We ran vdW-DF2 on a neutral v_{S} center (next to 3 In and 1 Mg) in In3TiMg2S8 (R-3m) (28-site supercell) and found that its calculated widest gap near the Fermi level is 0.665 eV and its calculated gap between filled and empty levels is 0.000 eV.